Computed values

Ag₂HgSnSe₂S₂ (space group C2) by PET-OMAD-S+D3(BJ) (machine-learned potential) => volume per atom 25 Å³/atom
MnRhPdZn (space group F4̄3m) by r2SCAN meta-GGA => average volume of manganese atoms by Bader partitioning 10.5 Å^3, average volume of rhodium atoms by Bader partitioning 17.4 Å^3, average volume of palladium atoms by Bader partitioning 16.8 Å^3, average volume of zinc atoms by Bader partitioning 11.2 Å^3
La₄GePTe₂ (space group P2/m) by r2SCAN+rVV10 => second-order elastic constant C11 110 GPa, second-order elastic constant C12 33.3 GPa, second-order elastic constant C13 47.1 GPa, second-order elastic constant C22 111 GPa, second-order elastic constant C23 47.2 GPa, second-order elastic constant C33 96.4 GPa
ordered VSe₀.₉₃₇₅S₀.₀₆₂₅ (space group Fmm2) by r2SCAN meta-GGA => bulk modulus B0 86 GPa
SmScGe (space group I4/mmm) by r2SCAN meta-GGA => bulk modulus B0 74 GPa
Ca5Se4S (space group Immm), (001) surface, ending in half a plane of CaSe over CaSe, CaSe and CaS, from the bulk band edges by HSE06 hybrid DFT => E_vac − E_VBM 5.3 eV
BaLi₄As₂ (space group R3̄m), on the lattice of BaLi4Sb2 by HSEsol => calculated lowest direct bandgap 1.438 eV
NaSnSb (space group P6₃mc) by r2SCAN+rVV10 => avg. Bader charge (Na) 0.83 e, avg. Bader charge (Sn) -0.06 e, avg. Bader charge (Sb) -0.78 e
Al₃BP₄ (space group R3m) by r2SCAN meta-GGA (remark: doubtful) => average electron effective mass 0.22 m₀
Sc₆CoRh₂ (space group Fmmm) by r2SCAN meta-GGA => Fermi-level DOS projected onto Sc 3d orbitals (per eV per Sc atom) 0.75, Fermi-level DOS projected onto Co 3d orbitals (per eV per Co atom) 0.10, Fermi-level DOS projected onto Rh 4d orbitals (per eV per Rh atom) 0.14
Sc₃HfCo₄ (space group Pmmm), (011) slab, top layer a half layer of ScCo, then ScCo and HfCo by r2SCAN meta-GGA => mean of the two principal surface stresses (tension positive) 1.0 N/m
In2Al2P3As (space group Fmm2) by WC => volume per atom 23 Å³/atom
Mg₂Sc₃CrS₈ (space group R3̄m) by r2SCAN shifted to the HSE06 gap => no(589 nm) 2.61, refractive index for 589 nm light polarised parallel to the c-axis 2.63
In₈Sn₃Bi₂ (space group C2/m) by r2SCAN meta-GGA => DOS-weighted average of E − EF over occupied Sn 5p states -3.00 eV, Bi 6s electron count per atom (filled states) 1.7, DOS-weighted average of E − EF over occupied Bi 6s states -10.74 eV, Bi 6p electron count per atom (filled states) 3.2, DOS-weighted average of E − EF over occupied Bi 6p states -2.69 eV
AgV₂(PO₄)₃ (space group R3̄c) by r2SCAN+U => mn* parallel to the (001) plane 20 m₀, c-axis electron effective mass 31 m₀
Mg2RhPd (space group P4/mmm) by r2SCAN meta-GGA => Vzz at the Mg nucleus 0.15 ×10²¹ V/m², Mg-site field-gradient asymmetry parameter 0.00, absolute value of the nuclear quadrupole coupling constant of magnesium 0.730 MHz, highest ν_NQR(Mg) 0.219 MHz, Vzz at the Rh nucleus 1.75 ×10²¹ V/m², Rh-site field-gradient asymmetry parameter 0.00